Simulation summary

formula  theory  closest atomic contact across the interface [Å]  interface dipole [eV]
Pt(100) [Fm-3m] on a Sr3Sn2O7(100) [Cmcm] substrate  r2SCAN+rVV10  2.21  3.63
Mo5Si3(100) [I4/mcm] on a BaZrO3(100) [Pm-3m] substrate  r2SCAN+rVV10  2.03  1.23